* Th2SnTe (space group R-3m): r²SCAN cell volume V (hexagonal axes) 390.8 Å³, number of atoms in the cell 12
* Zn2PN3 (space group Cmc21): HSEsol cell volume V (Z = 4) 245.8 Å³
* AlO(OH) (space group Pmn21): optB88-vdW cell volume V (Z = 2) 57.68 Å³
* tetragonal germanium disulfide (space group I-42d): PBEsol+D3 cell volume V (Z = 4) 265.6 Å³
* Pr3Ni4As4 (space group Immm): r²SCAN cell volume V 405.5 Å³, number of formula units Z 2, volume per atom 18.43 Å³
* BiNb2PS4 (space group P-3m1): GGA-PBE cell volume V (8 atoms) 162.9 Å³
* Ta2Nb (space group C2/m): HSE cell volume V (6 atoms) 108.2 Å³
* CdZnS2 (space group R3m): PET-OMat-S+D3(BJ) (machine-learned potential) cell volume V (hexagonal axes) 266.6 Å³, number of formula units Z 3
* MgCu2Al (space group Fm-3m): GGA-PBE cell volume V (16 atoms) 228.3 Å³
* BiGaSeO6 (space group P312): PET-OMAD-S+D3(BJ) (machine-learned potential) cell volume V 106.4 Å³, number of formula units Z 1
* MgZn3Se3Te (space group Imm2): HSE cell volume V 812.7 Å³, number of formula units Z 4, volume per atom 25.40 Å³
* ZrNb2Si2C5 (space group P3m1): HSEsol cell volume V 127.3 Å³, number of formula units Z 1